With r2SCAN meta-GGA, we obtain for CaAl2P2 (space group P63/mmc, #194) a heat capacity at 50 K and constant volume of 15.5 J/(mol K), a heat capacity at 100 K and constant volume of 51.5 J/(mol K), a heat capacity at 200 K and constant volume of 93.5 J/(mol K), a heat capacity at 298 K and constant volume of 108.5 J/(mol K), a heat capacity at 600 K and constant volume of 120.5 J/(mol K) and a heat capacity at 1000 K and constant volume of 123.0 J/(mol K). With r2SCAN meta-GGA, we obtain for β-vanadyl phosphate (VO(PO4)) a heat capacity at 50 K and constant volume of 14.7 J/(mol K), a heat capacity at 100 K and constant volume of 41.3 J/(mol K), a heat capacity at 200 K and constant volume of 84.7 J/(mol K), a heat capacity at 298 K and constant volume of 111.3 J/(mol K), a heat capacity at 600 K and constant volume of 149.8 J/(mol K) and a heat capacity at 1000 K and constant volume of 164.5 J/(mol K). With r2SCAN+U, we obtain for inverse spinel nickel ferrite (NiFe2O4) (space group Imma, #74) a heat capacity at 50 K and constant volume of 11.2 J/(mol K), a heat capacity at 100 K and constant volume of 45.5 J/(mol K), a heat capacity at 200 K and constant volume of 103.6 J/(mol K), a heat capacity at 298 K and constant volume of 133.7 J/(mol K), a heat capacity at 600 K and constant volume of 162.4 J/(mol K) and a heat capacity at 1000 K and constant volume of 170.1 J/(mol K). Experimentally, NiFe2O4 (inverse spinel, Fd-3m) has a heat capacity of 146.3 J/(mol K) (300 K). With r2SCAN meta-GGA, we obtain for RbC2O2 (space group C2/m, #12) a heat capacity at 50 K and constant volume of 30.0 J/(mol K), a heat capacity at 100 K and constant volume of 50.0 J/(mol K), a heat capacity at 200 K and constant volume of 67.5 J/(mol K), a heat capacity at 298 K and constant volume of 79.0 J/(mol K), a heat capacity at 600 K and constant volume of 102.0 J/(mol K) and a heat capacity at 1000 K and constant volume of 114.0 J/(mol K). With r2SCAN meta-GGA, we obtain for Ba3PtAl10O20 (space group C2/m, #12) a heat capacity at 50 K and constant volume of 82 J/(mol K), a heat capacity at 100 K and constant volume of 211 J/(mol K), a heat capacity at 200 K and constant volume of 435 J/(mol K), a heat capacity at 298 K and constant volume of 581 J/(mol K), a heat capacity at 600 K and constant volume of 758 J/(mol K) and a heat capacity at 1000 K and constant volume of 813 J/(mol K). Calculations on SrAl2C2 (space group P-3m1) with r2SCAN meta-GGA yield a heat capacity at 50 K and constant volume of 10.5 J/(mol K), a heat capacity at 100 K and constant volume of 32.0 J/(mol K), a heat capacity at 200 K and constant volume of 70.5 J/(mol K), a heat capacity at 298 K and constant volume of 93.0 J/(mol K), a heat capacity at 600 K and constant volume of 115.0 J/(mol K) and a heat capacity at 1000 K and constant volume of 121.0 J/(mol K). With r2SCAN+U, we obtain for Ba3Ti2MoO9 (space group C2/m) a heat capacity at 50 K and constant volume of 50 J/(mol K), a heat capacity at 100 K and constant volume of 136 J/(mol K), a heat capacity at 200 K and constant volume of 252 J/(mol K), a heat capacity at 298 K and constant volume of 304 J/(mol K), a heat capacity at 600 K and constant volume of 354 J/(mol K) and a heat capacity at 1000 K and constant volume of 366 J/(mol K). Calculations on Na4Al3Si3O12Cl (space group P-43n, #218) with r2SCAN meta-GGA yield a heat capacity at 50 K and constant volume of 67 J/(mol K), a heat capacity at 100 K and constant volume of 175 J/(mol K), a heat capacity at 200 K and constant volume of 310 J/(mol K), a heat capacity at 298 K and constant volume of 393 J/(mol K), a heat capacity at 600 K and constant volume of 506 J/(mol K) and a heat capacity at 1000 K and constant volume of 545 J/(mol K). Experiment gives it a heat capacity of 806.87 J/(mol K) for Na8Al6Si6O24Cl2 (sodalite, 298.15 K). Calculations on LaCuTeS (space group P21/c) with r2SCAN meta-GGA yield a heat capacity at 50 K and constant volume of 40.0 J/(mol K), a heat capacity at 100 K and constant volume of 71.6 J/(mol K), a heat capacity at 200 K and constant volume of 90.4 J/(mol K), a heat capacity at 298 K and constant volume of 95.2 J/(mol K), a heat capacity at 600 K and constant volume of 98.8 J/(mol K) and a heat capacity at 1000 K and constant volume of 99.2 J/(mol K). Calculations on BiN2F5 (space group Immm) with r2SCAN+rVV10 yield a heat capacity at 50 K and constant volume of 68.8 J/(mol K), a heat capacity at 100 K and constant volume of 114.4 J/(mol K), a heat capacity at 200 K and constant volume of 150.4 J/(mol K), a heat capacity at 298 K and constant volume of 167.2 J/(mol K), a heat capacity at 600 K and constant volume of 184.8 J/(mol K) and a heat capacity at 1000 K and constant volume of 192.0 J/(mol K). With r2SCAN meta-GGA, we obtain for Tb2Sn2O7 (space group Fd-3m) a heat capacity at 50 K and constant volume of 36 J/(mol K), a heat capacity at 100 K and constant volume of 92 J/(mol K), a heat capacity at 200 K and constant volume of 172 J/(mol K), a heat capacity at 298 K and constant volume of 213 J/(mol K), a heat capacity at 600 K and constant volume of 255 J/(mol K) and a heat capacity at 1000 K and constant volume of 267 J/(mol K). With r2SCAN meta-GGA, we obtain for CaCuAs2O7 (space group P21/c, #14) a heat capacity at 50 K and constant volume of 34 J/(mol K), a heat capacity at 100 K and constant volume of 91 J/(mol K), a heat capacity at 200 K and constant volume of 163 J/(mol K), a heat capacity at 298 K and constant volume of 201 J/(mol K), a heat capacity at 600 K and constant volume of 249 J/(mol K) and a heat capacity at 1000 K and constant volume of 264 J/(mol K).